Computed values

## Ti2O (0001)/CaMg2As2 (0001) interface
r2SCAN+rVV10 results
shortest distance across: 2.68 Å
interface dipole: 2.25 eV

## C2/m TaSb2(20-1) on Fm-3m BaTe(100)
r2SCAN+rVV10 results
shortest distance across: 3.64 Å
interface dipole: 0.83 eV

## I41md NbP(001) on I4/mmm SrO2(001)
r2SCAN+rVV10 results
shortest distance across: 1.76 Å
interface dipole: -0.904 eV

## P-6m2 WC(10-10) on Ia-3 In2O3(110), fit 2
r2SCAN+rVV10 results
shortest distance across: 1.38 Å
interface dipole: 1.32 eV

## Ni3Sn4 (100)/rhombohedral Ga2O3 (01-12) interface
r2SCAN+rVV10 results
shortest distance across: 1.98 Å

## P-421c Pd4Se(100) on P-4m2 Ga2AsP(100) [zincblende (110)]
r2SCAN+rVV10 results
shortest distance across: 2.27 Å

## Ti2AlC (0001)/YFeO3 (110) interface
r2SCAN+rVV10 results
shortest distance across: 1.94 Å

## Ti6O (10-10)/ZnO (10-10) interface
r2SCAN+rVV10 results
shortest distance across: 1.89 Å
interface dipole: -0.86 eV